Computed values

- ZrBrCl (R3m, no. 160), sheet, number of layers: 2: BEEF-vdW cleavage energy Ecl 0.23 J/m2
- LaAt3 (Cmcm), sheet, 2 layers: DFT-LDA cleavage energy Ecl 0.13 J/m2
- ScAlCl6 (R3), sheet, 1 layer: r2SCAN+D3(BJ) cleavage energy Ecl 0.18 J/m2
- Sn₂CaS₅ (Pmmn, no. 59), sheet, number of layers: 2: rVV10 cleavage energy Ecl 0.31 J/m2
- Zr₃Hf₂S₇Se₃ (Cm, no. 8), sheet, number of layers: 2: r2SCAN+D3(BJ) cleavage energy Ecl 0.36 J/m2
- Mg2Ga2S2Se3 (P-3m1), sheet, 1 layer: r2SCAN+D3(BJ) cleavage energy Ecl 0.27 J/m2
- W₂S₂SeTe (Cm, no. 8), sheet, 1 ML: HSE06+D3 cleavage energy Ecl 0.32 J/m2
- Ge₂SnF₈ (C2/m, no. 12), sheet, 1 ML: rVV10 cleavage energy Ecl 0.28 J/m2
- ReMo₂WSe₈ (Pm, no. 6), sheet, number of layers: 2: rVV10 cleavage energy Ecl 0.52 J/m2
- SnWS₄ (Pmmn, no. 59), sheet, number of layers: 4: r2SCAN+rVV10 cleavage energy Ecl 0.37 J/m2
- NiCO₅ (P1, no. 1), sheet, 1 ML: rVV10 cleavage energy Ecl 0.29 J/m2
- Sn₃Ti₂S₆Se₄ (C2/m, no. 12), sheet, number of layers: 2: rVV10 cleavage energy Ecl 0.37 J/m2
- SnSe₅ (C2/m, no. 12), sheet, 1 ML: HSE06+D3 cleavage energy Ecl 0.23 J/m2
- Sn₃TiS₃Se₅ (Pm, no. 6), sheet, 1 ML: r2SCAN+D3(BJ) cleavage energy Ecl 0.31 J/m2
- TiGeTe6 (C2/m), sheet, 1 layer: PET-OMat-S+D3(BJ) (machine-learned potential) cleavage energy Ecl 0.43 J/m2
- GaIn₃Se₃S (Pm, no. 6), sheet, number of layers: 2: r2SCAN+D3(BJ) cleavage energy Ecl 0.28 J/m2
- platinum(IV) sulfide (P6₃mc, no. 186), sheet, number of layers: 4: rev-vdW-DF2 cleavage energy Ecl 0.36 J/m2
- Mo₃S₂Se₃Te (Cm, no. 8), sheet, 1 ML: r2SCAN+D3(BJ) cleavage energy Ecl 0.46 J/m2
- Ni5AsTe2 (I4/mmm), sheet, 2 layers: r2SCAN+rVV10 cleavage energy Ecl 0.47 J/m2
- Te₂O₃F₂ (P-1, no. 2), sheet, 1 ML: r2SCAN+D3(BJ) cleavage energy Ecl 0.54 J/m2
- Sn₃VS₃Se₅ (Pm, no. 6), sheet, number of layers: 2: rVV10 cleavage energy Ecl 0.38 J/m2
- Ga₅InTe₃Se₃ (Cm, no. 8), sheet, number of layers: 2: MACE-MPA-0+D3(BJ) (machine-learned potential) cleavage energy Ecl 0.35 J/m2
- VNb₃Te₈ (R-3m, no. 166), sheet, number of layers: 2: rVV10 (remark: not the ground state) cleavage energy Ecl 0.46 J/m2
- SnZrBr6 (C2/m), sheet, 1 layer: r2SCAN+D3(BJ) cleavage energy Ecl 0.19 J/m2